We ran rev-vdW-DF2 on Mo2PtS6 (space group P-3m1) and found that its formation energy is -0.6 eV/atom.
We ran DFT-r2SCAN on rhenium substituting for ruthenium (Re_Ru) in RuO2 (space group P42/mnm) (1 out of 8) and found that its average of the 6 shortest interatomic distances from the doping site is 1.935 Å.
When CaSnF6 (space group R-3) is calculated with DFT-r2SCAN, the electron polaron coupling constant α is 4.57, the e⁻ polaron binding energy is 234 meV, the electron polaron effective mass is 2.4 mₑ, the valence-band Fröhlich constant is 18.7 and the mean LO phonon frequency ωLO is 48 meV.
We ran r²SCAN with HSE06's shift on GeSbSe glass (atomic ratio Ge:Sb:Se = 44:19:37) (remark: a learned potential made the glass; this method failed a lab check: Tauc gap, between like materials) and found that its computed optical band gap (Tauc) is 0.550 eV.